Computed values

r²SCAN gives Mg₂Ni₂Al [Immm] a cell volume of 151.1 Å³, a number of formula units Z of 2 and a volume per atom of 15.11 Å³.

r²SCAN predicts that MgNb2N4 [P-3m1] has a unit cell volume of 87.36 Å³ and a number of formula units Z of 1.

r²SCAN predicts that La₅Pd₅Pt₂ [C2/m] has a cell volume V (24 atoms) of 576.7 Å³.

revTPSS gives 2H-MoSe₂ a cell volume V of 125.1 Å³ and a number of atoms in the cell of 6.

HSE06 predicts that Pt₆Zn₂Pb₃Sb [Pm] has a unit cell volume of 238.5 Å³ and a number of atoms in the cell of 12.

r²SCAN gives TiW₂Ni [P4/nmm] a unit-cell volume of 466.6 Å³ and a number of formula units Z of 8.

HSE06 gives TaNbGe₂Si₂ [C2/m] a unit cell volume of 183.3 Å³, a number of formula units Z of 2 and a volume per atom of 15.27 Å³.

PBE gives Cs₂Ba₃Sr₃ [R3m] a unit-cell volume (hexagonal axes) of 1609 Å³ and a number of formula units Z of 3.

r²SCAN+U predicts that stibivanite-2M (VSb₂O₅) has a unit-cell volume (Z = 4) of 489.3 Å³.

r²SCAN gives Hf₂VPd₂ [I4/mmm] a unit cell volume (Z = 2) of 176.4 Å³.

PBE gives ScZr₃Si₄ [Imm2] a cell volume of 284.3 Å³, a number of formula units Z of 2 and a volume per atom of 17.77 Å³.

PBEsol gives Sc₃VIr₁₂ [Im-3m] a unit cell volume of 464.0 Å³, a number of atoms in the cell of 32 and a volume per atom of 14.50 Å³.

SevenNet-l3i5+D3(BJ) (machine-learned potential) predicts that MgSnO₂ [P4/nmm] has a unit cell volume of 117.9 Å³, a number of formula units Z of 2 and a volume per atom of 14.74 Å³.

PBE gives L12 HfIr₃ a unit-cell volume of 62.46 Å³ and a number of atoms in the cell of 4.

r²SCAN gives BaSrGeO₄ [Pnma] a cell volume V of 439.9 Å³ and a number of formula units Z of 4.

r²SCAN+D3(BJ) predicts that Pd₃TeS₅ [Cm] has a volume of the conventional unit cell (Z = 2) of 341.2 Å³ and a volume per atom of 18.95 Å³.